Q: What does r2SCAN meta-GGA give for YbZnIn (P63/mmc)?
A: The reflectivity (450 nm) is 50 %, the reflectivity (550 nm) is 53 %, the reflectivity (633 nm) is 65 % and the reflectivity (650 nm) is 66 %.

Task: estimate the r2SCAN meta-GGA result for ScAg2Zn (I-4m2, no. 119).
Answer: reflectivity (450 nm) 43 %, reflectivity (550 nm) 53 %, reflectivity (633 nm) 59 % and reflectivity (650 nm) 60 %

Q: What does r2SCAN meta-GGA give for SrPdBN (P4/nmm, no. 129)?
A: The reflectivity (450 nm) is 31 %, the reflectivity (550 nm) is 33 %, the reflectivity (633 nm) is 34 % and the reflectivity (650 nm) is 34 %.

Q: What does r2SCAN meta-GGA give for ScNiRhIn (F-43m, no. 216)?
A: The reflectivity (450 nm) is 42 %, the reflectivity (550 nm) is 44 %, the reflectivity (633 nm) is 46 % and the reflectivity (650 nm) is 46 %.

Task: estimate the r2SCAN meta-GGA result for ScHf2N2 (Immm).
Answer: reflectivity (450 nm) 46 %, reflectivity (550 nm) 41 %, reflectivity (633 nm) 40 % and reflectivity (650 nm) 40 %

Task: estimate the r2SCAN meta-GGA result for Sr2CaLaIr (P4/mmm).
Answer: reflectivity (450 nm) 51 %, reflectivity (550 nm) 47 %, reflectivity (633 nm) 57 % and reflectivity (650 nm) 58 %

Task: estimate the r2SCAN+rVV10 result for Ca2Ni (C2/m).
Answer: reflectivity (450 nm) 57 %, reflectivity (550 nm) 57 %, reflectivity (633 nm) 58 % and reflectivity (650 nm) 58 %

Q: What does r2SCAN meta-GGA give for Sc3Rh5 (Cmmm)?
A: The reflectivity (450 nm) is 48 %, the reflectivity (550 nm) is 52 %, the reflectivity (633 nm) is 55 % and the reflectivity (650 nm) is 55 %.

Q: What does r2SCAN meta-GGA give for ScCoRh2B (P4/mmm, no. 123)?
A: The reflectivity (450 nm) is 56 %, the reflectivity (550 nm) is 59 %, the reflectivity (633 nm) is 54 % and the reflectivity (650 nm) is 54 %.

Task: estimate the r2SCAN meta-GGA result for HfMn2Si2 (I4/mmm, no. 139).
Answer: reflectivity (450 nm) 45 %, reflectivity (550 nm) 51 %, reflectivity (633 nm) 52 % and reflectivity (650 nm) 51 %

Task: estimate the r2SCAN meta-GGA result for A15 V3Pd.
Answer: reflectivity (450 nm) 59 %, reflectivity (550 nm) 67 %, reflectivity (633 nm) 69 % and reflectivity (650 nm) 69 %

Q: What does r2SCAN meta-GGA give for Mn11Si5 (Pm-3m, no. 221)?
A: The reflectivity (450 nm) is 50 %, the reflectivity (550 nm) is 43 %, the reflectivity (633 nm) is 43 % and the reflectivity (650 nm) is 43 %.